DFT results

PET-OMat-S (machine-learned potential) gives MgZnO2 (space group Pm) a unit cell volume (16 atoms) of 197.0 Å³.
MACE-MPA-0 (machine-learned potential) predicts that Mg₃Sc₂O₆ (space group R3m, #160) has a unit cell volume (hexagonal axes) of 411.9 Å³ and a number of atoms in the cell of 33.
r2SCAN-L gives Sr2ZnO2Br2 (space group C2/m) a unit cell volume of 307.8 Å³, a number of formula units Z of 2 and a volume per atom of 21.99 Å³.
r2SCAN gives PtAg₂Cu₃ (space group P6̄m2, #187) a unit cell volume (Z = 1) of 85.29 Å³.
PET-OMat-S (machine-learned potential) predicts that Sr₂MnFeO₆ (space group P4/mmm, #123) has a unit cell volume of 118.1 Å³ and a number of atoms in the cell of 10.
r2SCAN+rVV10 predicts that NbMo₄B₂As (space group I4/mcm, #140) has a unit cell volume of 416.6 Å³, a number of formula units Z of 4 and a volume per atom of 13.02 Å³.
MACE-MPA-0 (machine-learned potential) predicts that VIrAl₂ (space group Fm3̄m, #225) has a unit cell volume (16 atoms) of 219.8 Å³.
SevenNet-0 (machine-learned potential) gives cubic SrSnO3 (space group Pm-3m) a unit cell volume (5 atoms) of 69.57 Å³.
PBEsol gives Pb3HgSeTe3 (space group Amm2) a unit cell volume (16 atoms) of 509.0 Å³.
r2SCAN+rVV10 gives BaCrF₅ (space group C2/c, #15) a unit cell volume (28 atoms) of 401.8 Å³.
PBEsol predicts that MoWO6 (space group P4mm) has a unit cell volume of 111.5 Å³ and a number of atoms in the cell of 8.
PET-MAD-S 1.6 (machine-learned potential) gives Zr₂TiZn₃ (space group P4/mmm, #123) a unit cell volume (Z = 1) of 103.9 Å³.
revPBE predicts that TlAsSe₂ (space group P2₁/c, #14) (remark: it relaxed far from the starting structure) has a unit cell volume (Z = 16) of 2728 Å³.
MEAM (force field) gives NiCu (space group P4/nmm) a unit cell volume of 45.37 Å³ and a number of formula units Z of 2.
RPBE gives BaTiSi3O9 (space group P-6c2) a unit cell volume of 396.5 Å³ and a number of atoms in the cell of 28.
PBEsol gives Mn₅S₄Se (space group Cm, #8) a unit cell volume of 426.5 Å³ and a number of formula units Z of 2.
r2SCAN gives SrCa₂Zn₅Ga₄ (space group C2, #5) a unit cell volume (Z = 2) of 462.7 Å³ and a volume per atom of 19.28 Å³.
PET-OMat-S+D3(BJ) (machine-learned potential) predicts that VCl2 (space group C2/m) (remark: doubtful: it relaxed to a cell whose proportions differ from the given one's by over 8%) has a unit cell volume (Z = 2) of 125.0 Å³.
r2SCAN predicts that PbTaSe₂ (space group P6̄m2, #187) has a unit cell volume of 93.68 Å³ and a number of atoms in the cell of 4.
MACE-MPA-0 (machine-learned potential) predicts that LiLaAg₂P₂ (space group P3̄m1, #164) has a unit cell volume (Z = 1) of 113.7 Å³.
r2SCAN predicts that HfTa₅C₆ (space group P3̄m1, #164) has a unit cell volume (12 atoms) of 135.7 Å³.
PBE predicts that VMoSi₄ (space group Cmmm, #65) has a unit cell volume (12 atoms) of 159.0 Å³ and a volume per atom of 13.25 Å³.
r2SCAN predicts that CaHfGeO5 (space group C2/c) has a unit cell volume (Z = 4) of 424.6 Å³.
r2SCAN gives Fe₆SiGe₂ (space group P6̄2m, #189) a unit cell volume (Z = 1) of 109.4 Å³.